First-principles data

tetragonal Na2AsH (I4mm, #107)
functional: r²SCAN
G: 11.5 GPa
modulus of elasticity: 29.3 GPa
lateral contraction ratio ν: 0.27
theoretical density: 2.34 g/cm³
B: 21.0 GPa
elastic anisotropy (universal index): 1.0

trigonal Be4MgSrAs4 (P-3m1, #164)
functional: r²SCAN
G: 50 GPa
modulus of elasticity: 122 GPa

rhombohedral Al12Pd6La (R-3m, #166)
functional: r²SCAN
G: 49.5 GPa
modulus of elasticity: 130 GPa
lateral contraction ratio ν: 0.31
theoretical density: 5.65 g/cm³
B: 115 GPa
elastic anisotropy (universal index): 0.76

monoclinic MnFe3P4O16 (Pc, #7)
functional: r2SCAN+U
G: 51 GPa
modulus of elasticity: 119 GPa

ScTi2N3 (Immm)
functional: r²SCAN
G: 191 GPa
modulus of elasticity: 463 GPa

GdRu2Si2 (I4/mmm)
functional: r²SCAN
G: 86.8 GPa
modulus of elasticity: 219 GPa
lateral contraction ratio ν: 0.26
theoretical density: 8.25 g/cm³
B: 154 GPa
elastic anisotropy (universal index): 0.22

rhombohedral CoFe6 (R-3m, #166)
functional: r²SCAN
G: 66 GPa

orthorhombic Ga2PdHo (Cmcm, #63)
functional: r²SCAN
G: 56.1 GPa
modulus of elasticity: 144 GPa
lateral contraction ratio ν: 0.28
theoretical density: 9.45 g/cm³
B: 110 GPa
elastic anisotropy (universal index): 0.48